{"compound": "C22H18Cu4I4N4S2", "space_group": "No. 2", "method": "r²SCAN+rVV10", "modulus of rigidity [GPa]": 6.8, "elastic modulus [GPa]": 17.3, "Poisson's ratio ν": 0.28, "volumetric mass density [g cm⁻³]": 2.79, "K [GPa]": 11.2, "universal anisotropy": 4.2}
{"compound": "Co2Al3", "space_group": "No. 139", "method": "r2SCAN", "modulus of rigidity [GPa]": 101, "elastic modulus [GPa]": 251}
{"compound": "Cu3FeGaRh3O9", "space_group": "No. 156", "method": "r²SCAN+U+rVV10", "modulus of rigidity [GPa]": 50, "elastic modulus [GPa]": 138}
{"compound": "NiPtSe2Br2", "space_group": "No. 164", "method": "r²SCAN+rVV10", "modulus of rigidity [GPa]": 19, "elastic modulus [GPa]": 49}
{"compound": "Cu2S3", "space_group": "No. 156", "method": "r2SCAN", "modulus of rigidity [GPa]": 23, "elastic modulus [GPa]": 65}
{"compound": "CsPaH2Cl8", "space_group": "No. 2", "method": "r²SCAN+rVV10", "modulus of rigidity [GPa]": 6.5, "elastic modulus [GPa]": 16.5, "Poisson's ratio ν": 0.26, "volumetric mass density [g cm⁻³]": 3.36, "K [GPa]": 11.5, "universal anisotropy": 1.2}
{"compound": "Lu3AsSeS", "space_group": "Imm2", "method": "r2SCAN", "modulus of rigidity [GPa]": 56, "elastic modulus [GPa]": 140}
{"compound": "CaMo2O5(SeO3)2", "space_group": "No. 2", "method": "r²SCAN+rVV10", "modulus of rigidity [GPa]": 28.6, "elastic modulus [GPa]": 70.3, "Poisson's ratio ν": 0.23, "volumetric mass density [g cm⁻³]": 4.22, "K [GPa]": 34.1, "universal anisotropy": 2.3}
{"compound": "La3Ni4Ga2", "space_group": "No. 12", "method": "r2SCAN", "modulus of rigidity [GPa]": 20.8, "elastic modulus [GPa]": 57.8, "Poisson's ratio ν": 0.39, "volumetric mass density [g cm⁻³]": 7.47, "K [GPa]": 84.7, "universal anisotropy": 2.6}
{"compound": "ZnFeO(AsO4)", "space_group": "P212121", "method": "r²SCAN+U", "modulus of rigidity [GPa]": 43.3, "elastic modulus [GPa]": 108, "Poisson's ratio ν": 0.24, "volumetric mass density [g cm⁻³]": 4.50, "K [GPa]": 64.4, "universal anisotropy": 0.52}
{"compound": "Pd2PtAu", "space_group": "No. 166", "method": "r2SCAN", "modulus of rigidity [GPa]": 49.6, "elastic modulus [GPa]": 137, "Poisson's ratio ν": 0.38, "volumetric mass density [g cm⁻³]": 16.1, "K [GPa]": 193, "universal anisotropy": 0.84}
{"compound": "La2NbRh4As3", "space_group": "P-4m2", "method": "r2SCAN", "modulus of rigidity [GPa]": 58.5, "elastic modulus [GPa]": 155, "Poisson's ratio ν": 0.33, "volumetric mass density [g cm⁻³]": 8.90, "K [GPa]": 148, "universal anisotropy": 0.13}
{"compound": "Fe2CuAl2", "space_group": "I4/mmm", "method": "r2SCAN", "modulus of rigidity [GPa]": 77, "elastic modulus [GPa]": 196}
{"compound": "BaAsF5", "space_group": "No. 57", "method": "r2SCAN", "modulus of rigidity [GPa]": 17.1, "elastic modulus [GPa]": 42.2, "Poisson's ratio ν": 0.23, "volumetric mass density [g cm⁻³]": 4.30, "K [GPa]": 26.0, "universal anisotropy": 0.94}
{"compound": "NaSi2N3", "space_group": "No. 36", "method": "r2SCAN", "modulus of rigidity [GPa]": 125, "elastic modulus [GPa]": 311, "Poisson's ratio ν": 0.24, "volumetric mass density [g cm⁻³]": 3.18, "K [GPa]": 199, "universal anisotropy": 0.29}
{"compound": "magnesium metaborate", "space_group": "No. 15", "method": "r2SCAN", "modulus of rigidity [GPa]": 102, "elastic modulus [GPa]": 253, "Poisson's ratio ν": 0.25, "volumetric mass density [g cm⁻³]": 3.33, "K [GPa]": 157, "universal anisotropy": 1.4}
{"compound": "Sr2LaCoMnO7", "space_group": "No. 8", "method": "r²SCAN+U", "modulus of rigidity [GPa]": 79.8, "elastic modulus [GPa]": 203, "Poisson's ratio ν": 0.28, "volumetric mass density [g cm⁻³]": 6.06, "K [GPa]": 151, "universal anisotropy": 0.13}
{"compound": "CaHfRh", "space_group": "No. 129", "method": "r2SCAN", "modulus of rigidity [GPa]": 18.7, "elastic modulus [GPa]": 51.2, "Poisson's ratio ν": 0.36, "volumetric mass density [g cm⁻³]": 7.26, "K [GPa]": 59.2, "universal anisotropy": 0.98}
{"compound": "HgZn3Se4", "space_group": "No. 31", "method": "r²SCAN+rVV10", "modulus of rigidity [GPa]": 23.9, "elastic modulus [GPa]": 63.8, "Poisson's ratio ν": 0.33, "volumetric mass density [g cm⁻³]": 6.19, "K [GPa]": 63.5, "universal anisotropy": 0.28}
{"compound": "CaY2ScAs4", "space_group": "No. 10", "method": "r2SCAN", "modulus of rigidity [GPa]": 39.3, "elastic modulus [GPa]": 100, "Poisson's ratio ν": 0.27, "volumetric mass density [g cm⁻³]": 4.87, "K [GPa]": 73.6, "universal anisotropy": 1.1}
{"compound": "PrNiGe2", "space_group": "No. 63", "method": "r2SCAN", "modulus of rigidity [GPa]": 55.4, "elastic modulus [GPa]": 141, "Poisson's ratio ν": 0.27, "volumetric mass density [g cm⁻³]": 7.61, "K [GPa]": 104, "universal anisotropy": 0.17}
{"compound": "VCrRhPt", "space_group": "No. 119", "method": "r2SCAN", "modulus of rigidity [GPa]": 114, "elastic modulus [GPa]": 286, "Poisson's ratio ν": 0.26, "volumetric mass density [g cm⁻³]": 12, "K [GPa]": 199, "universal anisotropy": 0.88}
{"compound": "V2Si2O7", "space_group": "No. 2", "method": "r2SCAN", "modulus of rigidity [GPa]": 79, "elastic modulus [GPa]": 207}
{"compound": "Zr4Ir7Ge6", "space_group": "Im-3m", "method": "r2SCAN", "modulus of rigidity [GPa]": 106, "elastic modulus [GPa]": 274, "Poisson's ratio ν": 0.29, "volumetric mass density [g cm⁻³]": 13, "K [GPa]": 214, "universal anisotropy": 0.06}
{"compound": "NiPt", "space_group": "No. 2", "method": "r2SCAN", "modulus of rigidity [GPa]": 83.9, "Poisson's ratio ν": 0.33, "volumetric mass density [g cm⁻³]": 15.9, "K [GPa]": 219, "universal anisotropy": 0.45}
{"compound": "TlZr3N2", "space_group": "No. 194", "method": "r2SCAN", "modulus of rigidity [GPa]": 90, "elastic modulus [GPa]": 228}
{"compound": "TaCuAu2", "space_group": "No. 123", "method": "r2SCAN", "modulus of rigidity [GPa]": 53.5, "elastic modulus [GPa]": 146, "Poisson's ratio ν": 0.37, "volumetric mass density [g cm⁻³]": 16.7, "K [GPa]": 182, "universal anisotropy": 2.7}
{"compound": "Rh2Ge3", "space_group": "No. 12", "method": "r2SCAN", "modulus of rigidity [GPa]": 62.5, "elastic modulus [GPa]": 163, "Poisson's ratio ν": 0.31, "volumetric mass density [g cm⁻³]": 8.70, "K [GPa]": 134, "universal anisotropy": 1.8}
{"compound": "ZrRh6Al5", "space_group": "No. 65", "method": "r2SCAN", "modulus of rigidity [GPa]": 77.1, "elastic modulus [GPa]": 206, "Poisson's ratio ν": 0.33, "volumetric mass density [g cm⁻³]": 8.32, "K [GPa]": 205, "universal anisotropy": 1.7}
{"compound": "LaRhIrO6", "space_group": "No. 163", "method": "r2SCAN", "modulus of rigidity [GPa]": 45.2, "elastic modulus [GPa]": 123, "Poisson's ratio ν": 0.36, "volumetric mass density [g cm⁻³]": 7.24, "K [GPa]": 144, "universal anisotropy": 0.68}
{"compound": "K2TlGdI6", "space_group": "No. 14", "method": "r2SCAN", "modulus of rigidity [GPa]": 4, "elastic modulus [GPa]": 12}
{"compound": "ScVP", "space_group": "No. 129", "method": "r2SCAN", "modulus of rigidity [GPa]": 83.4, "elastic modulus [GPa]": 211, "Poisson's ratio ν": 0.26, "volumetric mass density [g cm⁻³]": 4.60, "K [GPa]": 148, "universal anisotropy": 2.3}